Mg2CrN3 (C2/c, #15) / r²SCAN / Hill-averaged shear modulus GH: 76.78 GPa / VRH Young's modulus: 198.4 GPa / highest spin magnetic moment among all atomic sites: 1.025 Bohr magnetons / Poisson's ratio (Voigt–Reuss–Hill average): 0.292 / longitudinal sound velocity vl (polycrystalline): 8.538 km s⁻¹ / speed of sound (shear waves, polycrystal): 4.625 km s⁻¹
MgHg3O4 (P-43m, #215) / GAM (remark: doubtful: the cell is unstable against strain in DFT) / Hill-averaged shear modulus GH: 20.00 GPa / VRH Young's modulus: 55.43 GPa / elastic stiffness constant C11: 94.86 GPa / elastic stiffness constant C12: 73.87 GPa / elastic stiffness constant C44: 30.75 GPa / Poisson's ratio (Voigt–Reuss–Hill average): 0.386
LuTiGa (P4/nmm, #129) / MACE-MPA-0 (machine-learned potential) (remark: doubtful: it relaxed to a cell whose proportions differ from the given one's by over 8%) / Hill-averaged shear modulus GH: 41.31 GPa / VRH Young's modulus: 106.3 GPa / elastic stiffness constant C11: 124.9 GPa / elastic stiffness constant C12: 78.13 GPa / elastic stiffness constant C13: 55.65 GPa / elastic stiffness constant C33: 124.1 GPa
Ba3SrSi8 (R32, #155) / PBEsol / Hill-averaged shear modulus GH: 35.65 GPa / VRH Young's modulus: 89.08 GPa / ω_max(Γ) of the simulation cell: 390.5 cm-1 / mixing enthalpy with respect to P4332 BaSi2 and P4332 SrSi2: -0.295 meV/atom / Poisson's ratio (Voigt–Reuss–Hill average): 0.249 / longitudinal sound velocity vl (polycrystalline): 5.074 km s⁻¹
Hg3Zn2Se5 (R3m, #160) / Stillinger-Weber (force field) / Hill-averaged shear modulus GH: 21.92 GPa / VRH Young's modulus: 58.37 GPa / elastic stiffness constant C11: 96.21 GPa / elastic stiffness constant C12: 45.37 GPa / elastic stiffness constant C13: 38.26 GPa / elastic stiffness constant C33: 85.33 GPa